Simulation summary

| compound | space group | functional | nearest neighbours (Zr–F) [Å] | nearest neighbours (La–F) [Å] |
|---|---|---|---|---|
| LaZr3F15 | R3m | DFT-r2SCAN | 1.97 | 2.39 |